Crystal  Space group  Functional  Remark  Result
MgNi3B2  P6422  r2SCAN+SOC  The undoped crystal's own electrons and holes change the coefficient by 10 μV/K or more up to 10²¹ per cm³ at 300 K, up to 10²¹ at 600 K and up to 10²¹ at 900 K, and the second set's often at heavier doping and lower temperature too. Those values hang on the overlap, and on giving electrons and holes the same relaxation time. r2SCAN can close a real gap  undoped carriers of each sign (300 K) 9e+20 per cm³; undoped carriers of each sign (600 K) 1.2e+21 per cm³; undoped carriers of each sign (900 K) 1.7e+21 per cm³
AgRhSe2  #166  r2SCAN+SOC  The undoped crystal's own electrons and holes change the coefficient by 10 μV/K or more up to 10¹⁸ per cm³ at 300 K, up to 10²⁰ at 600 K and up to 10²⁰ at 900 K, and the second set's often at heavier doping and lower temperature too. Those values, of which some even have their sign reversed, hang on the gap, and on giving electrons and holes the same relaxation time. r2SCAN usually makes a gap too narrow. HSE06 gives these bands a gap of 0.70 eV  undoped carriers of each sign (300 K) 9.6e+16 per cm³; undoped carriers of each sign (600 K) 6e+18 per cm³; undoped carriers of each sign (900 K) 3.1e+19 per cm³
MgCdTeSe  #160  HSE06+SOC  -  undoped carriers of each sign (900 K) 1.4e+15 per cm³
AlSb  F-43m  HSE06+SOC  -  undoped carriers of each sign (900 K) 6e+15 per cm³
3R-molybdenum(IV) selenide  #160  HSE06+SOC  -  undoped carriers of each sign (900 K) 3.3e+16 per cm³
2H-barium nickel trioxide  -  r2SCAN+U+SOC  -  undoped carriers of each sign (900 K) 1.1e+16 per cm³
NaSnP  P63mc  HSE06+SOC  -  undoped carriers of each sign (600 K) 4.7e+15 per cm³; undoped carriers of each sign (900 K) 2.4e+17 per cm³
CuNbO3  P21/c  r2SCAN+SOC  The undoped crystal's own electrons and holes change the coefficient by 10 μV/K or more up to 10¹⁸ per cm³ at 600 K and up to 10²⁰ at 900 K, and the second set's often at heavier doping and lower temperature too. Those values, of which some even have their sign reversed, hang on the gap, and on giving electrons and holes the same relaxation time. r2SCAN usually makes a gap too narrow. HSE06 gives these bands a gap of 1.80 eV  undoped carriers of each sign (600 K) 2e+17 per cm³; undoped carriers of each sign (900 K) 5.8e+18 per cm³
RhSbP  #14  r2SCAN+SOC  The undoped crystal's own electrons and holes change the coefficient by 10 μV/K or more up to 10¹⁸ per cm³ at 600 K and up to 10¹⁹ at 900 K, and the second set's often at heavier doping and lower temperature too. Those values hang on the gap, and on giving electrons and holes the same relaxation time. r2SCAN usually makes a gap too narrow. HSE06 gives these bands a gap of 0.71 eV  undoped carriers of each sign (300 K) 1.6e+15 per cm³; undoped carriers of each sign (600 K) 8.8e+17 per cm³; undoped carriers of each sign (900 K) 1.1e+19 per cm³
In2GeTe4  #121  HSE06+SOC  -  undoped carriers of each sign (300 K) 5.7e+16 per cm³; undoped carriers of each sign (600 K) 3.1e+18 per cm³; undoped carriers of each sign (900 K) 1.6e+19 per cm³
La2Cu2O2SeS  #99  r2SCAN+SOC  -  undoped carriers of each sign (900 K) 1.4e+15 per cm³
IrAsP  #14  r2SCAN+SOC  The undoped crystal's own electrons and holes change the coefficient by 10 μV/K or more up to 10¹⁸ per cm³ at 900 K, and the second set's often at heavier doping and lower temperature too. Those values hang on the gap, and on giving electrons and holes the same relaxation time. r2SCAN usually makes a gap too narrow. HSE06 gives these bands a gap of 1.30 eV  undoped carriers of each sign (600 K) 1e+16 per cm³; undoped carriers of each sign (900 K) 4.5e+17 per cm³
Ba3Bi2Te2S4  #166  r2SCAN+SOC  The undoped crystal's own electrons and holes change the coefficient by 10 μV/K or more up to 10¹⁸ per cm³ at 300 K, up to 10¹⁹ at 600 K and up to 10²⁰ at 900 K, and the second set's often at heavier doping and lower temperature too. Those values, of which some even have their sign reversed, hang on the gap, and on giving electrons and holes the same relaxation time. r2SCAN usually makes a gap too narrow. HSE06 gives these bands a gap of 0.33 eV  undoped carriers of each sign (300 K) 7.8e+16 per cm³; undoped carriers of each sign (600 K) 1.7e+18 per cm³; undoped carriers of each sign (900 K) 6.7e+18 per cm³
half-Heusler ScRhTe  -  r2SCAN+SOC  The undoped crystal's own electrons and holes change the coefficient by 10 μV/K or more up to 10¹⁹ per cm³ at 900 K, and the second set's often at heavier doping and lower temperature too. Those values hang on the gap, and on giving electrons and holes the same relaxation time. r2SCAN usually makes a gap too narrow. HSE06 gives these bands a gap of 0.91 eV  undoped carriers of each sign (600 K) 5.2e+16 per cm³; undoped carriers of each sign (900 K) 1.4e+18 per cm³